First-principles data

KGe3As3 (space group Pnma) by r2SCAN meta-GGA → cell volume 754.0 Å³, number of atoms in the cell 28